formula  space group  functional  result
Ti5AuGa4  P4/mmm, No. 123  r2SCAN  4p-projected electron count per Ga site in the occupied bands 2.4; centre of gravity of the occupied Ga 4p states with respect to the Fermi energy -3.23 eV
Ba3Pd2Sn3  Cmcm  r2SCAN  5p-projected electron count per Ba site in the occupied bands 6.0; centre of gravity of the occupied Ba 5p states with respect to the Fermi energy -13.95 eV; 4d-projected electron count per Pd site in the occupied bands 9.5; centre of gravity of the occupied Pd 4d states with respect to the Fermi energy -2.89 eV; 5s-projected electron count per Sn site in the occupied bands 1.6; centre of gravity of the occupied Sn 5s states with respect to the Fermi energy -7.04 eV
Y2RhIr4Ge3  P-4m2, No. 115  r2SCAN  4d-projected electron count per Y site in the occupied bands 2.0; centre of gravity of the occupied Y 4d states with respect to the Fermi energy -2.88 eV; 4d-projected electron count per Rh site in the occupied bands 8.2; centre of gravity of the occupied Rh 4d states with respect to the Fermi energy -3.05 eV; 5d-projected electron count per Ir site in the occupied bands 8.1; centre of gravity of the occupied Ir 5d states with respect to the Fermi energy -3.20 eV
SrNi2AsN  Cmcm  r2SCAN  2p-projected electron count per N site in the occupied bands 4.4; centre of gravity of the occupied N 2p states with respect to the Fermi energy -3.79 eV
ScZrPtGa  Amm2, No. 38  r2SCAN  4s-projected electron count per Ga site in the occupied bands 1.2; centre of gravity of the occupied Ga 4s states with respect to the Fermi energy -6.73 eV; 4p-projected electron count per Ga site in the occupied bands 2.6; centre of gravity of the occupied Ga 4p states with respect to the Fermi energy -2.43 eV
La2Pd4GaGe3  P-4m2, No. 115  r2SCAN  4p-projected electron count per Ge site in the occupied bands 2.8; centre of gravity of the occupied Ge 4p states with respect to the Fermi energy -3.03 eV
Ti2Mn2Co2GeSi  P-4m2, No. 115  r2SCAN  4s-projected electron count per Ge site in the occupied bands 1.3; occupied Ge 4s band centre relative to the VBM -10.21 eV; 4p-projected electron count per Ge site in the occupied bands 3.2; occupied Ge 4p band centre relative to the VBM -4.49 eV; 3p-projected electron count per Si site in the occupied bands 3.1; occupied Si 3p band centre relative to the VBM -4.41 eV
V3W3Mo2  Immm, No. 71  r2SCAN  3d-projected electron count per V site in the occupied bands 3.9; centre of gravity of the occupied V 3d states with respect to the Fermi energy -1.70 eV; 5d-projected electron count per W site in the occupied bands 5.0; centre of gravity of the occupied W 5d states with respect to the Fermi energy -2.31 eV; 4d-projected electron count per Mo site in the occupied bands 5.3; centre of gravity of the occupied Mo 4d states with respect to the Fermi energy -2.62 eV